Simulation summary

r2SCAN+rVV10 predicts that Ca5In2Sb6 [Pbam] has a theoretical EP at the smallest direct gap of 0.02 eV.
DFT-r2SCAN predicts that Rb2S (rubidium sulfide) [Pnma] has a theoretical EP at the smallest direct gap of 0.00 eV.